Calculated properties

Bi2Al4O9 (Pbam) / r²SCAN / mean static permittivity 12.6 / mean polar phonon 66 meV / mean phonon 53 meV
strontium gallium nitride (Sr6GaN5) (P63/mcm) / r²SCAN / mean static permittivity 14.4 / mean polar phonon 48 meV / mean phonon 29 meV